Be2Zr (space group P6/mmm) by HISS -> density of states within about 0.2 eV of the Fermi level 0.437 states/eV per atom, mean Fermi velocity 6.123 10⁵ m/s